DFT results

crystal	theory	shortest film–substrate distance [Å]	interface dipole Δ [eV]
cubic LaS(100) on a hexagonal BN(0001) substrate	r2SCAN+rVV10	3.37	0.270